At the VASP (PBE+U) level, Ba-doped GaN shows a trap energy ET − EV of 1.216 eV, a hole capture barrier height of 0.321 eV, a log₁₀ of the hole capture rate constant of -9.07 cm³/s and a radiative Cn of 0.0803 10⁻¹³ cm³/s.